First-principles data

DFT (r2SCAN) gives HoAu2 (space group I4/mmm) a nearest-neighbour spacing d(Au–Au) of 2.95 Å and a Ho–Au nearest-neighbor distance of 3.00 Å.
r²SCAN+U predicts that orthorhombic La3VO6 (space group Cmc21, No. 36) has a bulk modulus divided by modulus of rigidity of 2.67, a longitudinal sound velocity of 5.55 km s⁻¹, a transverse speed of sound of 2.77 km s⁻¹, an average speed of sound of 3.11 km s⁻¹, a Debye temperature of 367 K and a minimum lattice thermal conductivity of 0.97 W m-1 K-1.
hybrid DFT (HSE06) predicts that substitutional N (NTe) in rhombohedral Te (space group R-3, No. 148) has a (0/-) charge transition level above the VBM of 0.00 eV and a (0/-) charge transition level below the CBM of 0.89 eV.
DFT (r2SCAN) gives orthorhombic SrCaGaSi (space group Amm2, No. 38) a mean atomic volume of 27.3 Å³/atom.
r²SCAN+rVV10 predicts that C10H10N4O (space group P-1) has an energy above the hull (EAH) of 221 meV/atom, an E_coh of 4.98 eV per atom and a ρ of 1.52 g/cc.
r²SCAN+U predicts that monoclinic Ca2CoScO6 (space group P21/c, No. 14) has a paramagnetic Curie–Weiss temperature of -1.6 K.
DFT (r2SCAN) gives orthorhombic Sc6IrAg5 (space group Cmmm, No. 65) a Sc–Ir nearest-neighbor distance of 2.81 Å and a Sc–Ag nearest-neighbor distance of 2.87 Å.
hybrid DFT (HSE06) predicts that a Cr-for-Zr substitution (CrZr) in orthorhombic SrZrO3 (space group Pnma, No. 62) has a FWHM at 300 K of the luminescence from electron capture by a centre of charge 0 of 0.74 eV.
rVV10 gives tetragonal Ta3PdZn2 (space group P4/mmm, No. 123) a mean atomic volume of 16.4 Å³/atom.
r²SCAN+U gives the (11-20) surface of delafossite AgFeO2 (space group R-3m) (ending in AgFeO2 over AgFeO2, from the bulk band edges) a conduction band minimum below the vacuum level of 3.74 eV.
DFT (r2SCAN) gives tetragonal SrRh2P4 (space group I4/mmm, No. 139) an electric field gradient Vzz at Sr of -3.91 ×10²¹ V/m², an asymmetry parameter of the electric field gradient at Sr of 0.00, a size of the Sr NMR quadrupolar coupling CQ of 28.8 MHz, a Sr NQR frequency ν_NQR (highest line) of 4.80 MHz, an electric field gradient Vzz at Rh of 1.43 ×10²¹ V/m² and an asymmetry parameter of the electric field gradient at Rh of 0.00.
DFT (r2SCAN) gives orthorhombic YbCmS3 (space group Cmcm, No. 63) an electronic density of states N(EF) with SO coupling of 0.49 per eV per atom.
r²SCAN+U gives tetragonal CsTiF4 (space group P4/nmm, No. 129) (calculated at 300 K) a lattice thermal conductivity (kL) of 1.3 W m-1 K-1, a lattice thermal conductivity κl in the absence of isotopic disorder of 1.3 W m-1 K-1, a polycrystalline lattice thermal conductivity (100 nm grain size) of 1.2 W m-1 K-1, a lattice thermal diffusivity αL of 0.62 mm²/s, an isochoric heat capacity per unit volume of 2.09 MJ/(m³ K) and a mode-heat-capacity-weighted average anharmonic linewidth as a percentage of frequency of 7.4.
r²SCAN+U+rVV10 predicts that triclinic LiMnO(AsO4) (space group P-1, No. 2) has a magnetic moment of 0.00 μB per atom.
DFT (r2SCAN) predicts that MgGa2F6 (space group C2/c) has a bulk modulus divided by modulus of rigidity of 1.48, a longitudinal sound velocity of 4.09 km s⁻¹, a transverse speed of sound of 2.44 km s⁻¹, an average speed of sound of 2.70 km s⁻¹, a Debye temperature of 327 K and a minimum lattice thermal conductivity of 0.83 W m-1 K-1.
DFT (r2SCAN) predicts that HfTi2AuN (space group P4/mmm) has a L* (CIELAB colour) of 76, an a* coordinate in CIELAB color space of 3, a CIELAB b* (+ yellow, − blue) of -3 and a CIELAB chroma C* of 4.
DFT (r2SCAN) gives orthorhombic Ca2Pd2Cd (space group Immm, No. 71) a Ca 3d projected DOS at the Fermi level (states/eV per Ca atom) of 0.35, a Pd 4d projected DOS at the Fermi level (states/eV per Pd atom) of 0.11 and a Cd 4d projected DOS at the Fermi level (states/eV per Cd atom) of 0.009.
DFT (r2SCAN) gives rhombohedral Na3Y3HfS8 (space group R-3m, No. 166) an electric field gradient Vzz at Na of -0.22 ×10²¹ V/m², an asymmetry parameter of the electric field gradient at Na of 0.19, a size of the Na NMR quadrupolar coupling CQ of 0.559 MHz, a Na NQR frequency ν_NQR (highest line) of 0.281 MHz, an electric field gradient Vzz at Y of 2.58 ×10²¹ V/m² and an asymmetry parameter of the electric field gradient at Y of 0.05.
DFT (r2SCAN) predicts that monoclinic BaLaZrN3 (space group P21/m, No. 11) (calculated at 600 K) has a cutoff frequency for 50% of the phonon heat transport of 55 1/cm and a cutoff frequency for 90% of the phonon heat transport of 308 1/cm.
DFT (r2SCAN) gives a (011)-oriented orthorhombic Zn2NiO4 surface (space group Imma, No. 74) (top layer Ni, then Zn) a workfunction of 3.74 eV.
DFT (r2SCAN) predicts that weberite-type Gd3NbO7 (space group C2221, No. 20) has a 44 component of the elastic stiffness tensor in Voigt notation of 98.9 GPa, a 55 component of the elastic stiffness tensor in Voigt notation of 86.5 GPa and a 66 component of the elastic stiffness tensor in Voigt notation of 67.6 GPa.
r²SCAN and r²SCAN+rVV10 gives orthorhombic BaSn2S4 (space group Pnma, No. 62) (remark: has imaginary modes) a high-frequency dielectric constant of 5.53, a RI of 2.35, a n_max − n_min of 0.260, a below-gap reflectance of 0.163, an optical polarizability of 31.5 Å³ per formula unit and a highest polar LO phonon frequency of 376 1/cm.
DFT (r2SCAN) predicts that Y2GeMoO8 (space group I-4) has an energy above the hull (EAH) of 0.0 meV/atom, an E_coh of 6.28 eV per atom and a ρ of 5.50 g/cc.
HSE06 + spin-orbit coupling predicts that cubic ScCu4In (space group F-43m, No. 216) has an intrinsic thermopower at 300 K with a scattering rate proportional to the density of states of -76 μV/K, an intrinsic thermopower at 600 K with a scattering rate proportional to the density of states of -84 μV/K and an intrinsic thermopower at 900 K with a scattering rate proportional to the density of states of -72 μV/K.
DFT (r2SCAN) predicts that hole self-trapping in monoclinic Pb2O3 (space group P21/c, No. 14) has an energy gain of the trapped state over the delocalized state of 0.25 eV, a height of the level above the top of the valence band of 0.72 eV and a lattice distortion energy of 0.47 eV.
DFT (r2SCAN) predicts that rhombohedral Sr2AuO2I (space group R-3m, No. 166) has a bulk modulus of 49 GPa.
hybrid DFT (HSE06) gives MnFe2Co3 (space group P4/mmm) (+2.4% biaxial strain in the (110) plane) a mean atomic volume of 12.4 Å³/atom.
DFT (r2SCAN) predicts that monoclinic Hf2Mo3Si4 (space group P21/c, No. 14) has a Re(ε) at 633 nm of 0.24 and an ε2 at 633 nm of 21.
DFT (r2SCAN) predicts that orthorhombic Mg3Rh4Sn4 (space group Immm, No. 71) has a mean atomic volume of 18.4 Å³/atom.
DFT (r2SCAN) predicts that the Cu-N pair (Cu_i–N_O) in monoclinic HfO2 has a binding energy of the complex (N_O^{2+} + Cu_i^{2+} ⇌ (N_O–Cu_i)^{4+}, > 0 is attractive) of -0.34 eV, a binding energy of the complex (N_O^{0} + Cu_i^{2+} ⇌ (N_O–Cu_i)^{2+}, > 0 is attractive) of 0.98 eV, a binding energy of the complex (N_O^{-} + Cu_i^{2+} ⇌ (N_O–Cu_i)^{+}, > 0 is attractive) of 0.68 eV and a binding energy of the complex (N_O^{-} + Cu_i^{+} ⇌ (N_O–Cu_i)^{0}, > 0 is attractive) of 0.84 eV.
r²SCAN+rVV10 predicts that hexagonal VWSe2S2 (space group P-6m2, No. 187) has a width of the fully spin-polarized energy window below the VBM of 0.04 eV and an absolute difference between majority- and minority-spin CBM energies of 0.38 eV.
DFT (r2SCAN) gives hexagonal MgAuZn (space group P-62m, No. 189) an electronic DOS at the Fermi energy of 0.23 per eV per atom.